Simulation summary

Rb2ThO3 (Immm)
functional: r2SCAN+rVV10
V/N: 19.6 Å³/atom

Pb4EuSb3O13 (Cm)
functional: r2SCAN shifted to the HSE06 gap
theoretical excess of the optical onset over the energy gap: 0.42 eV
direct optical absorption onset E_onset at 10 μm⁻¹: 5.02 eV
absorption coefficient at 589 nm from direct transitions: 0.00 per μm
ideal solar cell efficiency η (thickness L = 0.5 μm, direct absorption): 3.2 %

SrCuCrTe3 (P2_1/m)
functional: r2SCAN+rVV10
theoretical min. direct gap: 0.15 eV
theoretical band-gap energy (incl. SOC): 0.08 eV

Na2HgCl2Br2 (C2)
functional: DFT (PBEsol)
ΔEf: -1.23 eV per atom

AgCuCdSnSe4 (I-4)
functional: PET-OMat-S (machine-learned potential)
V/N: 27.1 Å³/atom

Er2SeS2 (Immm)
functional: HSE06+D3
D_calc: 6.24 g/cm3
formation energy with respect to competing phases: 60 meV atom⁻¹

C16H12N2O (P1)
functional: r2SCAN+rVV10
elastic stiffness C44: 4.1 GPa
elastic stiffness C55: 4.8 GPa
elastic stiffness C66: 3.2 GPa
elastic stiffness C14: 0.1 GPa
elastic stiffness C15: 0.0 GPa
elastic stiffness C16: -1.0 GPa

URh2Sn (I4/mmm)
functional: r2SCAN meta-GGA
highest magnetic moment on any atom: 2.06 μB
magnetization: 0.41 T
magnitude of the spin polarization at the Fermi level: 43 %
energy change from FM to the most stable non-FM ordering: 22 meV per magnetic atom

Ti5O9 (P-1), Co substituting for Ti (site 5 of 6), 1 in 10
functional: HSE06 hybrid DFT
total spin magnetic moment of the cell: 5 μB
maximum atom-resolved spin moment: 2.669 μB

Pb2CdCl6 (P-31m)
functional: TASK
conduction-band effective mass: 0.85 m₀

fluorite-type PtSn2, dilute W impurity
functional: r2SCAN meta-GGA
remark: it replaces Pt; with a chemical potential of -1.31 eV for the replaced atom
heat of solution ΔH_sol from the pure element: 1.62 eV

Ru6CoIr (Pm-3)
functional: MACE-MPA-0 (machine-learned potential)
wavenumber of the lowest-lying optical phonon at the Brillouin zone centre (negative if imaginary): -94.96 1/cm

V2GaN (P63/mmc)
functional: r2SCAN meta-GGA
modulus of elasticity in shear: 111 GPa
modulus of elasticity: 270 GPa

Pnma BaH2(001) on Fm-3m Rb2PtCl6(111)
functional: r2SCAN+rVV10 with HSE06 band edges
valence band lineup (BaH2 measured from Rb2PtCl6): 2.23 eV
conduction band lineup (BaH2 measured from Rb2PtCl6): 3.09 eV

KBiCuBr5 (C2/c)
functional: r2SCAN+rVV10
theoretical Eg: 1.60 eV

FrNbF6 (P42/mcm)
functional: r2SCAN meta-GGA
theoretical min. direct gap: 6.19 eV
theoretical band-gap energy (incl. SOC): 5.93 eV
theoretical minimum direct band gap with spin-orbit coupling: 5.96 eV